Calculated properties

compound & space group & case & method & remark & result \\
\hline
GeO2 with the CAN topology at 320 K and 6 bar & - & single-gas Cl2 adsorption & r²SCAN-D4 & - & heat of adsorption Q_ads 34.9 kJ mol⁻¹ \\
YRh4B & P6/mmm & - & r²SCAN & - & formation energy from the elements -0.57 eV/atom \\
LuAl3N4 & P3m1 & Cd substituting for Al (site 3 of 3), 16.7% Cd & PBEsol & doubtful: the moment doesn't fit the electron count, so bands are partly filled on this k-mesh & net spin magnetic moment per cell 0.802 Bohr magnetons; maximum atom-resolved spin moment 0.471 Bohr magnetons \\
Au2(SO4)3 & Cc & - & r²SCAN+rVV10 & - & formation energy from the elements -0.92 eV/atom \\